DFT results

When Ca3NiGa3Ge2 (space group P-62m) is calculated with r2SCAN, the electron occupation of the 3d subshell per nickel atom is 8.9, the EF-referenced center of mass of the occupied Ni 3d partial DOS is -1.52 eV, the electron occupation of the 4s subshell per gallium atom is 1.2, the EF-referenced center of mass of the occupied Ga 4s partial DOS is -6.21 eV, the electron occupation of the 4p subshell per gallium atom is 2.5 and the EF-referenced center of mass of the occupied Ga 4p partial DOS is -2.89 eV.
We ran r2SCAN on MgCu2 (space group P63/mmc) and found that its electron occupation of the 3d subshell per copper atom is 9.8 and its EF-referenced center of mass of the occupied Cu 3d partial DOS is -3.14 eV.
When Ba2ZnSbTe5 (space group Cmc21) is calculated with r2SCAN+rVV10, the electron occupation of the 5p subshell per barium atom is 6.0, the EF-referenced center of mass of the occupied Ba 5p partial DOS is -13.24 eV, the electron occupation of the 3d subshell per zinc atom is 10, the EF-referenced center of mass of the occupied Zn 3d partial DOS is -7.12 eV, the electron occupation of the 5s subshell per antimony atom is 1.9 and the EF-referenced center of mass of the occupied Sb 5s partial DOS is -9.04 eV.
When NiRuSn4 (space group I4/mcm) is calculated with r2SCAN, the electron occupation of the 3d subshell per nickel atom is 8.9, the EF-referenced center of mass of the occupied Ni 3d partial DOS is -1.71 eV, the electron occupation of the 4d subshell per ruthenium atom is 7.6, the EF-referenced center of mass of the occupied Ru 4d partial DOS is -2.41 eV, the electron occupation of the 5s subshell per tin atom is 1.4 and the EF-referenced center of mass of the occupied Sn 5s partial DOS is -7.51 eV.
We ran r2SCAN on Ba3ScTe2O9 (space group P-3m1) and found that its electron occupation of the 5p subshell per barium atom is 5.9, its EF-referenced center of mass of the occupied Ba 5p partial DOS is -13.30 eV, its electron occupation of the 3d subshell per scandium atom is 1.2, its EF-referenced center of mass of the occupied Sc 3d partial DOS is -4.92 eV, its electron occupation of the 5s subshell per tellurium atom is 1.4 and its EF-referenced center of mass of the occupied Te 5s partial DOS is -9.59 eV.
We ran r2SCAN on Rb2Nd(NO3)5·4H2O (space group Cc) and found that its electron occupation of the 4p subshell per rubidium atom is 6.0, its normalized first moment of the occupied Rb 4p projected density of states about the VBM is -8.02 eV, its electron occupation of the 5d subshell per neodymium atom is 1.1, its normalized first moment of the occupied Nd 5d projected density of states about the VBM is -3.58 eV, its electron occupation of the 2p subshell per nitrogen atom is 1.8 and its normalized first moment of the occupied N 2p projected density of states about the VBM is -7.51 eV.
We ran r2SCAN on Ag7Au4Sb (space group C2/m) and found that its electron occupation of the 4d subshell per silver atom is 9.9, its EF-referenced center of mass of the occupied Ag 4d partial DOS is -4.74 eV, its electron occupation of the 5d subshell per gold atom is 9.8, its EF-referenced center of mass of the occupied Au 5d partial DOS is -4.37 eV, its electron occupation of the 5s subshell per antimony atom is 1.8 and its EF-referenced center of mass of the occupied Sb 5s partial DOS is -9.49 eV.
When Tl3GdS3 (space group P21/m) is calculated with r2SCAN+rVV10, the electron occupation of the 6s subshell per thallium atom is 1.8, the normalized first moment of the occupied Tl 6s projected density of states about the VBM is -4.35 eV, the electron occupation of the 6p subshell per thallium atom is 1.0, the electron occupation of the 5d subshell per gadolinium atom is 1.8, the electron occupation of the 4f subshell per gadolinium atom is 7.1 and the normalized first moment of the occupied Gd 4f projected density of states about the VBM is -4.22 eV.
We ran r2SCAN on TlSCN (space group Pbcm) and found that its electron occupation of the 2p subshell per nitrogen atom is 3.6, its normalized first moment of the occupied N 2p projected density of states about the VBM is -3.79 eV, its electron occupation of the 3p subshell per sulfur atom is 4.2 and its normalized first moment of the occupied S 3p projected density of states about the VBM is -2.74 eV.
When TaFeGa (space group Imma) is calculated with r2SCAN, the electron occupation of the 4p subshell per gallium atom is 2.6 and the EF-referenced center of mass of the occupied Ga 4p partial DOS is -3.88 eV.
When KCON5 (space group P21/c) is calculated with r2SCAN, the electron occupation of the 2p subshell per nitrogen atom is 3.0 and the normalized first moment of the occupied N 2p projected density of states about the VBM is -4.60 eV.
We ran r2SCAN+U on EuCo3O6 (space group C2/m) and found that its electron occupation of the 5d subshell per europium atom is 1.0, its EF-referenced center of mass of the occupied Eu 5d partial DOS is -3.93 eV, its electron occupation of the 4f subshell per europium atom is 6.3, its EF-referenced center of mass of the occupied Eu 4f partial DOS is -1.33 eV, its electron occupation of the 3d subshell per cobalt atom is 7.2 and its EF-referenced center of mass of the occupied Co 3d partial DOS is -2.16 eV.
We ran r2SCAN on Sr4PdPt2 (space group Cm) and found that its electron occupation of the 4d subshell per palladium atom is 9.7, its EF-referenced center of mass of the occupied Pd 4d partial DOS is -2.39 eV, its electron occupation of the 5d subshell per platinum atom is 9.5 and its EF-referenced center of mass of the occupied Pt 5d partial DOS is -2.56 eV.
When CsPOS2 (space group Immm) is calculated with r2SCAN+rVV10, the electron occupation of the 5p subshell per cesium atom is 6.0, the normalized first moment of the occupied Cs 5p projected density of states about the VBM is -7.04 eV, the electron occupation of the 3p subshell per phosphorus atom is 1.5, the normalized first moment of the occupied P 3p projected density of states about the VBM is -5.22 eV, the electron occupation of the 2p subshell per oxygen atom is 4.8 and the normalized first moment of the occupied O 2p projected density of states about the VBM is -5.25 eV.
We ran r2SCAN on Ti4MoC4 (space group I4/m) and found that its electron occupation of the 3d subshell per titanium atom is 2.8, its EF-referenced center of mass of the occupied Ti 3d partial DOS is -2.91 eV, its electron occupation of the 4d subshell per molybdenum atom is 5.0, its EF-referenced center of mass of the occupied Mo 4d partial DOS is -2.93 eV, its electron occupation of the 2p subshell per carbon atom is 3.3 and its EF-referenced center of mass of the occupied C 2p partial DOS is -3.54 eV.
We ran r2SCAN on FeCoAl2 (space group P4/mmm) and found that its electron occupation of the 3d subshell per iron atom is 6.9, its EF-referenced center of mass of the occupied Fe 3d partial DOS is -2.22 eV, its electron occupation of the 3d subshell per cobalt atom is 8.1, its EF-referenced center of mass of the occupied Co 3d partial DOS is -2.02 eV, its electron occupation of the 3p subshell per aluminum atom is 2.4 and its EF-referenced center of mass of the occupied Al 3p partial DOS is -4.23 eV.
When TlPtIO6 (space group P312) is calculated with r2SCAN, the electron occupation of the 5p subshell per iodine atom is 1.6, the normalized first moment of the occupied I 5p projected density of states about the VBM is -6.81 eV, the electron occupation of the 2p subshell per oxygen atom is 4.8 and the normalized first moment of the occupied O 2p projected density of states about the VBM is -3.37 eV.
We ran r2SCAN on PuOsB4 (space group Cmmm) and found that its electron occupation of the 6d subshell per plutonium atom is 2.4, its EF-referenced center of mass of the occupied Pu 6d partial DOS is -4.91 eV, its electron occupation of the 5f subshell per plutonium atom is 5.3, its EF-referenced center of mass of the occupied Pu 5f partial DOS is -1.10 eV, its electron occupation of the 5d subshell per osmium atom is 6.6 and its EF-referenced center of mass of the occupied Os 5d partial DOS is -3.65 eV.
When LaCeI5 (space group P21/m) is calculated with r2SCAN+rVV10, the electron occupation of the 5d subshell per lanthanum atom is 1.9, the electron occupation of the 4f subshell per lanthanum atom is 0.2, the normalized first moment of the occupied La 4f projected density of states about the VBM is -2.70 eV, the electron occupation of the 5d subshell per cerium atom is 1.7, the electron occupation of the 4f subshell per cerium atom is 1.4 and the normalized first moment of the occupied Ce 4f projected density of states about the VBM is -0.44 eV.
We ran r2SCAN on ScPdZn2 (space group Fm-3m) and found that its electron occupation of the 3d subshell per scandium atom is 2.3, its EF-referenced center of mass of the occupied Sc 3d partial DOS is -1.85 eV, its electron occupation of the 4d subshell per palladium atom is 9.4, its EF-referenced center of mass of the occupied Pd 4d partial DOS is -3.21 eV, its electron occupation of the 3d subshell per zinc atom is 9.9 and its EF-referenced center of mass of the occupied Zn 3d partial DOS is -7.35 eV.
When LiEuPS4 (space group I41/acd) is calculated with r2SCAN, the electron occupation of the 5d subshell per europium atom is 1.1, the electron occupation of the 4f subshell per europium atom is 7.0, the normalized first moment of the occupied Eu 4f projected density of states about the VBM is -0.09 eV, the electron occupation of the 3p subshell per phosphorus atom is 2.8, the electron occupation of the 3p subshell per sulfur atom is 4.6 and the normalized first moment of the occupied S 3p projected density of states about the VBM is -4.40 eV.
We ran r2SCAN+rVV10 on Cs2CeBi2S6 (space group C2/m) and found that its electron occupation of the 5p subshell per cesium atom is 6.0, its normalized first moment of the occupied Cs 5p projected density of states about the VBM is -8.04 eV, its electron occupation of the 5d subshell per cerium atom is 2.1, its electron occupation of the 4f subshell per cerium atom is 1.0, its normalized first moment of the occupied Ce 4f projected density of states about the VBM is -0.89 eV and its electron occupation of the 6s subshell per bismuth atom is 2.0.
We ran r2SCAN+rVV10 on C10H11Cl4GaN2 (space group Cmc21) and found that its electron occupation of the 2p subshell per nitrogen atom is 3.5, its normalized first moment of the occupied N 2p projected density of states about the VBM is -4.68 eV, its electron occupation of the 1s subshell per hydrogen atom is 0.7, its normalized first moment of the occupied H 1s projected density of states about the VBM is -5.48 eV, its electron occupation of the 4s subshell per gallium atom is 0.9 and its normalized first moment of the occupied Ga 4s projected density of states about the VBM is -8.03 eV.
We ran r2SCAN+U on Ca2NiPoO6 (space group P21/c) and found that its electron occupation of the 3d subshell per nickel atom is 8.2, its normalized first moment of the occupied Ni 3d projected density of states about the VBM is -2.63 eV, its electron occupation of the 6p subshell per polonium atom is 1.3, its normalized first moment of the occupied Po 6p projected density of states about the VBM is -5.02 eV, its electron occupation of the 2p subshell per oxygen atom is 5.1 and its normalized first moment of the occupied O 2p projected density of states about the VBM is -2.22 eV.
We ran r2SCAN on Sr3Pt3Al (space group Cmcm) and found that its electron occupation of the 5d subshell per platinum atom is 9.3, its EF-referenced center of mass of the occupied Pt 5d partial DOS is -3.19 eV, its electron occupation of the 3p subshell per aluminum atom is 2.4 and its EF-referenced center of mass of the occupied Al 3p partial DOS is -3.04 eV.
When La2CuAu3 (space group Fmmm) is calculated with r2SCAN, the electron occupation of the 5d subshell per gold atom is 9.6 and the EF-referenced center of mass of the occupied Au 5d partial DOS is -4.88 eV.
We ran r2SCAN on Cu3Au2Ge (space group Cmmm) and found that its electron occupation of the 3d subshell per copper atom is 9.8, its EF-referenced center of mass of the occupied Cu 3d partial DOS is -2.90 eV, its electron occupation of the 5d subshell per gold atom is 9.7, its EF-referenced center of mass of the occupied Au 5d partial DOS is -4.96 eV, its electron occupation of the 4s subshell per germanium atom is 1.7 and its EF-referenced center of mass of the occupied Ge 4s partial DOS is -8.60 eV.
When AgZnSb (space group Aem2) is calculated with r2SCAN, the electron occupation of the 5p subshell per antimony atom is 4.3 and the EF-referenced center of mass of the occupied Sb 5p partial DOS is -3.22 eV.
We ran r2SCAN+U+rVV10 on GaTiI4 (space group C2/m) and found that its electron occupation of the 4s subshell per gallium atom is 1.9, its normalized first moment of the occupied Ga 4s projected density of states about the VBM is -4.20 eV, its electron occupation of the 4p subshell per gallium atom is 1.2, its electron occupation of the 3d subshell per titanium atom is 2.6, its normalized first moment of the occupied Ti 3d projected density of states about the VBM is -2.61 eV and its electron occupation of the 5p subshell per iodine atom is 5.2.
When La3Ni2Sn7 (space group Cmmm) is calculated with r2SCAN, the electron occupation of the 5s subshell per tin atom is 1.4, the EF-referenced center of mass of the occupied Sn 5s partial DOS is -7.44 eV, the electron occupation of the 5p subshell per tin atom is 2.6 and the EF-referenced center of mass of the occupied Sn 5p partial DOS is -2.79 eV.
We ran r2SCAN on Rh5IrPt2 (space group I4/mmm) and found that its electron occupation of the 4d subshell per rhodium atom is 8.1, its EF-referenced center of mass of the occupied Rh 4d partial DOS is -3.13 eV, its electron occupation of the 5d subshell per iridium atom is 7.7, its EF-referenced center of mass of the occupied Ir 5d partial DOS is -3.78 eV, its electron occupation of the 5d subshell per platinum atom is 8.9 and its EF-referenced center of mass of the occupied Pt 5d partial DOS is -3.76 eV.
We ran r2SCAN+rVV10 on KGeBr3 (space group Pna21) and found that its electron occupation of the 3p subshell per potassium atom is 6.0, its normalized first moment of the occupied K 3p projected density of states about the VBM is -13.41 eV, its electron occupation of the 4s subshell per germanium atom is 1.9, its normalized first moment of the occupied Ge 4s projected density of states about the VBM is -6.62 eV, its electron occupation of the 4p subshell per germanium atom is 1.7 and its electron occupation of the 4p subshell per bromine atom is 5.4.